According to PBEsol+DMFT, Rh₂ZnNiBi₈ (I4/mmm) has an electronic heat capacity coefficient of 12.77 mJ/(mol K²).
According to r²SCAN, thortveitite-type indium pyrosilicate (In2Si2O7) has a S_vib at 50 K of 10 J/(mol K), a S_vib at 100 K of 44 J/(mol K), a S_vib at 200 K of 118 J/(mol K), a S_vib at 298 K of 184 J/(mol K), a S_vib at 600 K of 334 J/(mol K) and a S_vib at 1000 K of 464 J/(mol K).
At the r²SCAN, harmonic, at constant volume level, Y₃Zr₂N₄ (C2/m) shows a CV(298 K) from r2SCAN harmonic phonons of 187.2 J/(mol K).
At the r²SCAN+rVV10 level, Ta4NbSe10 (R3m) shows an energy above the hull (EAH) of 1 meV per atom, a cohesive energy of the solid of 5.43 eV/atom, a D(EF) of 0.44 per eV per atom, a Sommerfeld parameter γ from the bare DOS at EF of 15.6 mJ/(mol K²), a density of 7.94 g/cm3 and a spin-orbit-corrected formation energy per atom of -0.950 eV/atom.
According to a learned potential, harmonic, on a structure that the potential relaxed and DFT didn't, johachidolite CaAlB₃O₇ has a first phononic band gap edge ratio from a machine-learned interatomic potential (upper/lower, 1 when there is no gap) of 1, a vibrational zero-point energy calculated with a machine learning force field of 115.0 meV per atom and a harmonic lattice entropy at 298 K from ML force field phonons of 119 J/(mol K).
According to r²SCAN+rVV10, amorphous boron silicon oxynitride (Si/(B+Si) = 0.42, N/(N+O) = 0.07) (remark: a learned potential made the glass; the cells have voids) has a phonon entropy at 300 K of 1.60 k_B per atom and a zero-point energy (ZPE) of 120 meV per atom.
At the PBEsol+DMFT level, BaVCoP₂ (I-4m2) (pressurized to 3 GPa) shows an electronic heat capacity coefficient of 22.200 mJ/(mol K²).
According to r²SCAN, CeIrPtSi2 (P4/nmm) has an energy above the hull (EAH) of 0.0 meV per atom, a cohesive energy of the solid of 6.41 eV/atom, a D(EF) of 0.44 per eV per atom, a Sommerfeld parameter γ from the bare DOS at EF of 5.15 mJ/(mol K²), a density of 11.16 g/cm3 and a spin-orbit-corrected formation energy per atom of -1.179 eV/atom.
According to r²SCAN, Ru₄Zn₂SnGe (P4/mmm) has an energy above the hull (EAH) of 65 meV per atom, a cohesive energy of the solid of 4.51 eV/atom, a D(EF) of 0.79 per eV per atom, a Sommerfeld parameter γ from the bare DOS at EF of 14.96 mJ/(mol K²), a density of 10.66 g/cm3 and a spin-orbit-corrected formation energy per atom of -0.097 eV/atom.
At the PET-MAD, harmonic, on a structure that the potential relaxed and DFT didn't level, Ir₃BSb (P-1) shows a first phononic band gap edge ratio from a machine-learned interatomic potential (upper/lower, 1 when there is no gap) of 1.05, a vibrational zero-point energy calculated with a machine learning force field of 41.7 meV per atom and a harmonic lattice entropy at 298 K from ML force field phonons of 154.5 J/(mol K).
At the r²SCAN+rVV10 level, KNp₂Cl₈ (P-1) shows an energy above the hull (EAH) of 2 meV per atom, a cohesive energy of the solid of 4.29 eV/atom, a D(EF) of 0.48 per eV per atom, a Sommerfeld parameter γ from the bare DOS at EF of 12.5 mJ/(mol K²), a density of 4.77 g/cm3 and a spin-orbit-corrected formation energy per atom of -2.339 eV/atom.
At the r²SCAN level, MoRh₆Pd (P4/mmm) shows an energy above the hull (EAH) of 33 meV per atom, a cohesive energy of the solid of 5.41 eV/atom, a D(EF) of 0.95 per eV per atom, a Sommerfeld parameter γ from the bare DOS at EF of 17.84 mJ/(mol K²) and a density of 12.12 g/cm3.
According to r²SCAN, RhPd₂Sb₆ (P-31m) has an energy above the hull (EAH) of 88 meV per atom, a cohesive energy of the solid of 3.53 eV/atom, a D(EF) of 0.40 per eV per atom, a Sommerfeld parameter γ from the bare DOS at EF of 8.46 mJ/(mol K²), a density of 8.22 g/cm3 and a spin-orbit-corrected formation energy per atom of -0.316 eV/atom.
According to r²SCAN, CaPd₂Al (Pmmn) has an energy above the hull (EAH) of 62 meV per atom, a cohesive energy of the solid of 4.26 eV/atom, a D(EF) of 0.31 per eV per atom, a Sommerfeld parameter γ from the bare DOS at EF of 2.88 mJ/(mol K²) and a density of 5.80 g/cm3.
According to r²SCAN, Ni₀.₄₂W₀.₃₅B₀.₁₅P₀.₀₈ amorphous alloy (remark: a learned potential made the glass) has a total DOS at the Fermi level of 0.61 per eV per atom and a γ_band of 1.7 ×10⁻⁴ k_B/K per atom.
At the r²SCAN level, Li₂UZr₂Se₆ (C2/m) shows an energy above the hull (EAH) of 36 meV per atom, a cohesive energy of the solid of 4.76 eV/atom, a D(EF) of 0.33 per eV per atom, a Sommerfeld parameter γ from the bare DOS at EF of 8.6 mJ/(mol K²), a density of 5.82 g/cm3 and a spin-orbit-corrected formation energy per atom of -1.554 eV/atom.
At the r²SCAN level, Ti₈VSi₂ (C2/m) shows an energy above the hull (EAH) of 103 meV per atom, a cohesive energy of the solid of 4.97 eV/atom, a D(EF) of 0.89 per eV per atom, a Sommerfeld parameter γ from the bare DOS at EF of 23.1 mJ/(mol K²) and a density of 4.56 g/cm3.
At the r²SCAN level, Er2B2O5Cl2 (Pbam) shows a constant-volume heat capacity (Cv, 50 K) of 56 J/(mol K), a constant-volume heat capacity (Cv, 100 K) of 108 J/(mol K), a constant-volume heat capacity (Cv, 200 K) of 162 J/(mol K), a constant-volume heat capacity (Cv, 298 K) of 192 J/(mol K), a constant-volume heat capacity (Cv, 600 K) of 239 J/(mol K) and a constant-volume heat capacity (Cv, 1000 K) of 258 J/(mol K).
According to r²SCAN, PdPtZnIn (F-43m) has an energy above the hull (EAH) of 62 meV per atom, a cohesive energy of the solid of 3.97 eV/atom, a D(EF) of 0.35 per eV per atom, a Sommerfeld parameter γ from the bare DOS at EF of 3.28 mJ/(mol K²), a density of 12.6 g/cm3 and a spin-orbit-corrected formation energy per atom of -0.533 eV/atom.
According to r²SCAN, LiTl₃Mo₂O₈ (P6₃mc) has a S_vib at 50 K of 112 J/(mol K), a S_vib at 100 K of 214 J/(mol K), a S_vib at 200 K of 360 J/(mol K), a S_vib at 298 K of 463 J/(mol K), a S_vib at 600 K of 675 J/(mol K) and a S_vib at 1000 K of 844 J/(mol K).
According to PBEsol+DMFT, Fe₆Sc₂N (P4/mmm) (with the lattice vectors of Fe₆Ga₂N) has an electronic heat capacity coefficient of 109.44 mJ/(mol K²).
According to GGA-PBEsol, GeSi₉ (I-4) has a lowest zone-center optical phonon frequency (negative if imaginary) of 146.6 cm^-1, a one-third of the trace of the high-frequency dielectric tensor of 13.66, a mean coefficient of linear thermal expansion at T = 300 K of 2.486 10⁻⁶/K, a mean Gruneisen parameter ⟨γ⟩ (300 K) of 0.410, an isobaric heat capacity at 300 K of 203.1 J/(mol K) and a S_298.15 of 207.5 J/(mol K).
At the r²SCAN+rVV10 level, Rb₃Ce₂PaS₆ (C2/m) shows an energy above the hull (EAH) of 28 meV per atom, a cohesive energy of the solid of 5.02 eV/atom, a D(EF) of 0.57 per eV per atom, a Sommerfeld parameter γ from the bare DOS at EF of 16.1 mJ/(mol K²), a density of 4.58 g/cm3 and a spin-orbit-corrected formation energy per atom of -1.976 eV/atom.
At the PBEsol+DMFT level, Ta₂W₄Mo (R-3m) shows an electronic heat capacity coefficient of 6.685 mJ/(mol K²).
According to r²SCAN+U, manganese(II) tellurite (MnTeO3) (Pnma) has a S_vib at 50 K of 9.0 J/(mol K), a S_vib at 100 K of 32.5 J/(mol K), a S_vib at 200 K of 79.5 J/(mol K), a S_vib at 298 K of 117.0 J/(mol K), a S_vib at 600 K of 194.0 J/(mol K) and a S_vib at 1000 K of 255.5 J/(mol K).
At the r²SCAN level, TiNb2Rh3 (Cmmm) shows an energy above the hull (EAH) of 49 meV per atom, a cohesive energy of the solid of 6.20 eV/atom, a D(EF) of 0.73 per eV per atom, a Sommerfeld parameter γ from the bare DOS at EF of 10.38 mJ/(mol K²) and a density of 9.75 g/cm3.
At the PBEsol+DMFT level, NbPt₂ (Fd-3m) shows an electronic heat capacity coefficient of 10.335 mJ/(mol K²).
At the r²SCAN+rVV10 level, RbDy₂Cl₇ (Pnma) shows a constant-volume heat capacity (Cv, 50 K) of 91 J/(mol K), a constant-volume heat capacity (Cv, 100 K) of 168 J/(mol K), a constant-volume heat capacity (Cv, 200 K) of 222 J/(mol K), a constant-volume heat capacity (Cv, 298 K) of 236 J/(mol K), a constant-volume heat capacity (Cv, 600 K) of 246 J/(mol K) and a constant-volume heat capacity (Cv, 1000 K) of 248 J/(mol K).
At the r²SCAN, quasi-harmonic to first order, at constant pressure, with the electrons' part, if any level, Pd₅Al₆ (P-3m1) shows a r2SCAN isobaric heat capacity at 300 K of 261 J/(mol K).
According to PBEsol+DMFT, PdRhAl₄ (P4/mmm) (SL with (m, n) = (1, 1)) has an electronic heat capacity coefficient of 6.108 mJ/(mol K²).
At the r²SCAN level, Zr₂RhZn₁₆ (R3m) shows an energy above the hull (EAH) of 33 meV per atom, a cohesive energy of the solid of 2.36 eV/atom, a D(EF) of 0.27 per eV per atom, a Sommerfeld parameter γ from the bare DOS at EF of 12.0 mJ/(mol K²) and a density of 7.94 g/cm3.
At the r²SCAN level, ScPd₈Sb₂ (C2/m) shows an energy above the hull (EAH) of 51 meV per atom, a cohesive energy of the solid of 4.37 eV/atom, a D(EF) of 0.36 per eV per atom, a Sommerfeld parameter γ from the bare DOS at EF of 9.3 mJ/(mol K²), a density of 10.33 g/cm3 and a spin-orbit-corrected formation energy per atom of -0.552 eV/atom.